melt-quenched amorphous Al12.7Hf8.7Si8.7Zr6.2O57.9N5.7
functional: r²SCAN+rVV10
remark: a learned potential made the glass
ε∞: 3.63
total static dielectric constant: 13.4

rhombohedral Al2HfSc4 (space group R-3m, rhombohedral)
functional: PET-OMAD-S (machine-learned potential)
compression modulus: 73 GPa

orthorhombic Zn4Ag (space group Immm, orthorhombic)
functional: r²SCAN
mean atoms-in-molecules (AIM) charge on Ag: -0.33 e
mean atoms-in-molecules (AIM) charge on Zn: 0.08 e

ScPtZn (space group Cmcm)
functional: r²SCAN
shear modulus: 53.3 GPa
tensile modulus: 141 GPa
ν: 0.32
density: 9.89 g/cc
bulk modulus under hydrostatic loading: 131 GPa
universal elastic anisotropy (AU): 0.27